With DFT (PBEsol), we obtain for MgZrV2Ge2 in I4mm a total magnetic moment of 0.00 μB/formula unit.
Calculations on cubic perovskite BaRuO3 in Pm-3m with DFT-LDA (remark: doubtful) yield a magnetic moment of 0.17 μB per formula unit.